Calculated properties

| crystal | space group | functional | result |
|---|---|---|---|
| Cu3(P2O7)2 | P-1 | r2SCAN meta-GGA | bulk over shear modulus 1.24; longitudinal sound speed 4.76 km/s; transverse sound speed 2.97 km/s; mean sound speed 3.27 km/s; Debye temperature 431 K; minimum lattice thermal conductivity 1.2 W/(m K) |
| TaV2Ni6Cd3 | Cmmm | PET-OMat-S (machine-learned potential) | bulk modulus 136 GPa |